First-principles data

Formula  Symmetry  Case  Functional  Remark  Result
zinc-blende SiGe  F-43m  As on Si's site next to C on Si's site, an ordered alloy  HSE06 hybrid DFT  As_Si–C_Si(+1) can rearrange into a lower defect  spin magnetic moment in the +1 charge state 0 Bohr magnetons
Tl2ZnMg3Y2Gd  Amm2  155Gd nuclear gamma resonance (NGR) spectrum  r2SCAN meta-GGA  -  Gd Mössbauer isomer shift with respect to a source in SmPd3 0.44 mm/s; Gd quadrupole interaction eQV_zz 4.05 mm/s; main component V_zz of the EFG tensor at Gd 9.20 ×10²¹ V/m²; η of the EFG at Gd 0.86